{"compound": "V12O29", "space_group": "P-1, #2", "method": "r2SCAN+U", "formation energy relative to the convex hull [meV atom⁻¹]": 29, "mass density [g/cm3]": 3.57}
{"compound": "SrCeGe2O7", "space_group": "C2, #5", "method": "r²SCAN", "formation energy relative to the convex hull [meV atom⁻¹]": 41, "cohesive energy per atom [eV/atom]": 5.66, "mass density [g/cm3]": 4.83}